Calculated properties

[MS-B86bl] Br1 Sb1 Sr2, (001) slab, ~10 Å thick ({100} of the parent cubic lattice), outermost Sb replaced by P: E_vac − E_VBM = 3.3 eV